According to r2SCAN+rVV10, K₂Sn₃I₈ (No. 12) has an energy above the ground-state hull of 31 meV/atom, a cohesive energy of 2.69 eV atom⁻¹, a mass per unit volume of 4.13 g/cm3 and a ΔE_f with SOC of -0.837 eV atom⁻¹. At the r2SCAN+rVV10 level, In2AlCrTe6 (C2/c) shows an energy above the ground-state hull of 83 meV/atom, a cohesive energy of 3.16 eV atom⁻¹, a mass per unit volume of 5.83 g/cm3 and a ΔE_f with SOC of -0.370 eV atom⁻¹. According to r2SCAN+rVV10, C₁₄H₂₂Cl₄N₂NiO₁₀ (No. 2) has an energy above the ground-state hull of 217 meV/atom, a cohesive energy of 4.47 eV atom⁻¹ and a mass per unit volume of 1.81 g/cm3. According to r2SCAN+U, La₂ZnNiO₆ (No. 148) has an energy above the ground-state hull of 2 meV/atom and a mass per unit volume of 7.19 g/cm3.